Calculated properties

formula & space group & theory & result \\
\hline
In₄P₂NSb & R3m, no. 160 & DFT (PBEsol) & volume of the unit cell (hexagonal axes, 24 atoms) 593.8 Å³ \\
GeBiSb₃Te₇ & P3m1, no. 156 & DFT-LDA & volume of the conventional unit cell (12 atoms) 358.6 Å³ \\
HfSnPtSe₆ & R3, no. 146 & rev-vdW-DF2 & cell volume (hexagonal axes) 668.0 Å³; number of formula units Z 3 \\
ZrNbGe & P4/nmm, no. 129 & DFT (PBEsol) & cell volume V (Z = 2) 109.1 Å³ \\
Li₃AuS₂ & Ibam, no. 72 & HSE06+D3 & cell volume 377.3 Å³; number of atoms in the cell 24 \\
cubic Laves phase ScNi₂ & - & AM05 & conventional cell volume (24 atoms) 316.3 Å³ \\
ZrNbSn & I4/mmm, no. 139 & r2SCAN meta-GGA & cell volume (Z = 4) 254.8 Å³; volume per atom 21.23 Å³ \\
HfMoSe₃Te & P3m1, no. 156 & rVV10 & unit cell volume 147.0 Å³; number of formula units Z 1; volume per atom 24.49 Å³ \\
Li₄Mn₃Sn₅O₁₆ & Cm, no. 8 & r²SCAN+U & volume of the conventional unit cell (56 atoms) 637.3 Å³; volume per atom 11.38 Å³ \\
ordered Al₀.₅Ga₀.₅O & Imm2, no. 44 & DFT (PBEsol) & unit cell volume 104.7 Å³; number of atoms in the cell 8 \\
cubic K2SiF6 & Fm-3m & DFT (PBEsol) & unit-cell volume (Z = 4) 524.7 Å³ \\
KH₂AsO₄ (monopotassium arsenate) & Fdd2, no. 43 & r²SCAN+rVV10 & volume of the unit cell (Z = 8) 810.2 Å³ \\
AlB₃N₄ & Imm2, no. 44 & PBE+D3(BJ) & cell volume (Z = 2) 164.5 Å³ \\
V₂AlGaO₆ & R3, no. 146 & SevenNet-0 (machine-learned potential) & unit-cell volume (hexagonal axes) 301.5 Å³; number of formula units Z 3 \\
δ-niobium dihydride & - & r2SCAN meta-GGA & unit cell volume 93.90 Å³; number of formula units Z 4 \\
XeF₄ (xenon(IV) fluoride) & I4/m, no. 87 & r²SCAN+D3(BJ) & unit-cell volume 155.6 Å³; number of formula units Z 2; volume per atom 15.56 Å³ \\
V₆SnSb & Pm3̄, no. 200 & r²SCAN+SOC & unit cell volume 119.1 Å³; number of formula units Z 1 \\
Ba6PtAu2O & P21/c & r2SCAN meta-GGA & cell volume V (20 atoms) 704.2 Å³ \\
Mg₄₆N₃₁H₃ & P1, no. 1 & r²SCANh & volume of the unit cell (80 atoms) 980.0 Å³; volume per atom 12.25 Å³ \\
Na₂SeO₄ (disodium selenate) & Fddd, no. 70 & DFT (PBE) & conventional cell volume (Z = 8) 820.4 Å³ \\
CaZn2P2 & P-3m1 & r²SCAN-L & unit cell volume (Z = 1) 94.65 Å³ \\
Pt5Zn3 & Cmmm & r2SCAN meta-GGA & unit cell volume 232.3 Å³; number of atoms in the cell 16 \\
Nb₆AlSn & Pm3̄, no. 200 & DFT (PBEsol) & volume of the conventional unit cell (Z = 1) 140.4 Å³ \\
Mg₂SeS & R3̄m, no. 166 & r²SCAN+rVV10 & volume of the conventional unit cell (hexagonal axes) 225.4 Å³; number of formula units Z 3 \\